First-principles data

* Ag₂Fe₂S₃Te (space group C2, no. 5): LDA (remark: not the ground state; doubtful) unit cell volume (16 atoms) 293.4 Å³
* Hg₂MgN₂ (space group P-3m1, no. 164): PW91 unit cell volume 72.49 Å³, number of atoms in the cell 5
* Ca₃Lu₄O₉ (space group R32, no. 155): MACE-MPA-0+D3(BJ) (machine-learned potential) unit cell volume (hexagonal axes) 682.8 Å³, number of formula units Z 3
* V2GaGe (space group P63/mmc): AM05 unit cell volume 121.8 Å³, number of formula units Z 2
* GeTa (space group P6₃/mmc, no. 194): PBE unit cell volume (4 atoms) 89.20 Å³, volume per atom 22.30 Å³
* CuS₂V (space group R3m, no. 160): r²SCAN unit cell volume (hexagonal axes) 184.7 Å³, number of atoms in the cell 12
* Al₂Ga₄N₃P₃ (space group R3, no. 146): PBEsol unit cell volume (hexagonal axes) 547.1 Å³, number of atoms in the cell 36
* GaIn₂N₃ (space group I-4m2, no. 119): GFN1-xTB (tight binding) unit cell volume 187.5 Å³, number of formula units Z 2
* CaO₂Zn (space group P3₁21, no. 152): r²SCAN unit cell volume 164.9 Å³, number of formula units Z 3, volume per atom 13.74 Å³
* Cd₂Cl₇Li₃ (space group Cmc2₁, no. 36): r²SCAN unit cell volume 1038 Å³, number of formula units Z 4
* Nb₂Ti (space group Cmcm, no. 63): HISS unit cell volume (12 atoms) 210.8 Å³
* GeNa₂SnTe₄ (space group Fmm2, no. 42): optB88-vdW unit cell volume 1199 Å³, number of formula units Z 4, volume per atom 37.48 Å³